Computed values

Crystal & Case & Method & Remark & Average two-dimensional elastic modulus E$_{2D}$ [N/m] \\
\hline
HfSnTeS3 & sheet & PBEsol & doubtful: differences from other cells or methods may come from unequal k-meshes, smearings or other settings & 55.33 \\